Sn2SSe (space group Pmm2, #25)
functional: r2SCAN+rVV10
unit cell volume (4 atoms): 103.2 Å³